Simulation summary

Formula & Space group & Method & Absorption of a small sphere in water (400 to 700 nm) [μm²/μm³] & Absorption of a small sphere in water (700 to 1350 nm) [μm²/μm³] \\
\hline
BaPtGa & P2$_{1}$3 & r²SCAN & 17 & 9.2 \\
Y3Mg3RhPtCu & P-6 & r²SCAN & 20 & 5.3 \\